First-principles data

Formula; Symmetry; Case; Theory; Remark; Result
orthorhombic Nb2MoO8; Cmm2, orthorhombic; +3% biaxial strain in the (001) plane; PBEsol; doubtful: two programs disagree under PBEsol; energy relative to the unstrained cell 35.30 meV/atom
cubic Mg4Rh7As6; Im-3m, cubic; -; r2SCAN; -; "quadrupole coupling size (As) 13.0 MHz; highest NQR line (As) 6.49 MHz"
hexagonal tungsten bronze-type AlF3; -; at 300 K; r2SCAN; -; "cubic forces at classical thermal displacements percent of harmonic 14; four phonon percent of heat carrying phonons scattering 7; tunnelling percent of conductivity 8"
stannite CuZn2GaSe4; I-42m, tetragonal; p-type conduction; HSE06 with spin–orbit coupling; -; highest power factor over relaxation time (with a coefficient of at least 100 microvolt per K, 300 K) 7.4 ×10¹⁰ W/(m K² s)
rhombohedral Nb2V3Fe; R-3m, rhombohedral; +1.5% biaxial strain in the (0001) plane; PBEsol; -; volume 14.3 Å³/atom
C9H13CuIN9S3; P-1; -; r2SCAN+rVV10; -; volume 11.6 Å³/atom
orthorhombic Hf3Rh5; Cmmm, orthorhombic; -; r2SCAN; -; "states at Fermi level with spin-orbit coupling 0.42 per eV per atom; cohesive energy with spin-orbit coupling 6.48 eV/atom"
hexagonal PaIrAl; P-62m, hexagonal; -; r2SCAN; -; energy of formation -0.96 eV/atom
GdCr3(BO3)4; R32; -; Meep, on r2SCAN+U with the gap of HSE06; -; "wire-grid extinction ratio at 193 nm 6.7 dB; wire-grid transmittance at 193 nm 66 %"
glassy Si0.64Mg0.14Zn0.14Al0.08O1.68; -; -; r2SCAN; a learned potential made the glass; static dielectric constant 5.727
Mg4Ag2Ga5; P2/m; (110) surface; r2SCAN; -; surface energy 0.80 J/m2
hexagonal La3NiAl3Ge2; P-62m, hexagonal; -; r2SCAN; -; bulk modulus 74 GPa
Tm2Ni12As7; P-6; -; r2SCAN; -; volume 13.4 Å³/atom
triclinic Cs7SrHg4Ge4Te16; P1, triclinic; -; HSEsol; -; volume 35.8 Å³/atom
m-HfO2; -; interstitial N next to Si on the Hf site (N_i–Si_Hf); HSE06; "the host may rearrange around Si_Hf–N_i(-3); some electrons of Si_Hf(-2) may be the host's own; N_i(-3) can rearrange into a lower defect; the host may rearrange around N_i(-3); N_i can rearrange into a lower defect"; binding energy (positive if they attract) (Fermi level at the conduction band's bottom) -0.01 eV
tetragonal ordered Mg0.2Hg0.8Se; I-4, tetragonal; -; HSE06; -; mean electron mass 0.05 m_e
orthorhombic NiRh4Pt5; Pmmm, orthorhombic; -; r2SCAN; -; "states at the Fermi level per eV per atom of its element (Ni 3d) 1.34; states at the Fermi level per eV per atom of its element (Rh 4d) 1.72; states at the Fermi level per eV per atom of its element (Pt 5d) 1.06"
tetragonal ThRu2Si2; I4/mmm, tetragonal; isolated P solute atom; r2SCAN; "it replaces Si; with a chemical potential of -1.94 eV for the replaced atom"; heat of solution from its element -2.52 eV
orthorhombic BiMnSe2Br; Pnma, orthorhombic; -; r2SCAN+rVV10; -; "highest phonon frequency 228 cm-1; highest longitudinal phonon frequency at gamma 228 cm-1; mean phonon frequency 116 cm-1; Debye temperature of the mean phonon frequency 222 K; widest phonon gap 0 cm-1; zero point energy 21.5 meV/atom"
orthorhombic CsCuZnS2; Cmme, orthorhombic; -; r2SCAN+rVV10; -; "electron density of states mass 0.43 m_e; effective density of conduction states at 300 K 7.1e+18 per cm³; distance to the next conduction band 0.17 eV; hole mass 1.7 m_e; hole density of states mass 3.7 m_e; effective density of valence states at 300 K 1.8e+20 per cm³"
MgCdZnSe3; R3m; on the lattice of MgCdZnS3; r2SCAN; -; lowest optical phonon at the zone centre (negative if imaginary) 10.77 cm⁻¹
rhombohedral Sr3Bi2; R-3, rhombohedral; -; HSE06 with spin–orbit coupling; -; "undoped Seebeck coefficient with scattering by density of states (300 K) 14 μV/K; undoped Seebeck coefficient with scattering by density of states (600 K) 19 μV/K; undoped Seebeck coefficient with scattering by density of states (900 K) 52 μV/K"
SrTaF7; P21/m; -; r2SCAN; -; "mean on site force constant (Sr) 97 N/m; mean on site force constant (Ta) 736 N/m; mean on site force constant (F) 150 N/m"
cubic Fe7CoN2; Fm-3m, cubic; -; r2SCAN; -; "reflectance (450 nm) 47 %; reflectance (550 nm) 46 %; reflectance (633 nm) 47 %; reflectance (650 nm) 47 %"